YSc4AlN6 (space group P4mm) | MACE-MPA-0 (machine-learned potential) | volume of the unit cell (Z = 1): 141.3 Å³